Simulation summary

Compound	Symmetry	Method	Result
KGeNO	Pmmn	HSE06	calculated minimum direct band gap 2.790 eV
Bi2AlS4I	C2/m	HSE06	calculated minimum direct band gap 2.171 eV; median ħω of optical transitions 4.731 eV